When CdS2 (space group Pbca, No. 61) is calculated with r2SCAN+rVV10, the bulk elastic modulus is 69 GPa.

We ran r²SCAN on CuGe3V12 (space group Pmmm, No. 47) and found that its bulk elastic modulus is 164 GPa.

When ordered Ba1.5Sr0.5HfSe4 (space group C2, No. 5) is calculated with MACE-MPA-0 (machine-learned potential), the bulk elastic modulus is 26 GPa.

We ran r²SCAN on AgGa2La3 (space group P4/mmm, No. 123) and found that its bulk elastic modulus is 54 GPa.

We ran GGA-PBEsol on CaSe3 (space group Pc, No. 7) and found that its bulk elastic modulus is 40 GPa.

We ran r²SCAN on VPt6Au (space group P4/mmm) and found that its bulk elastic modulus is 244 GPa.

When Cs2HfMo3O12 (space group C2/c, No. 15) is calculated with r²SCAN, the bulk elastic modulus is 25 GPa.

When GeAs (space group I4mm) is calculated with r²SCAN, the bulk elastic modulus is 72 GPa.